DFT results

Compound & Symmetry & Functional & Conventional cell volume (24 atoms) [Å³] \\
\hline
LaSiGeTaO$_{8}$ & I$\bar{4}$m2 & PBE & 304.7 \\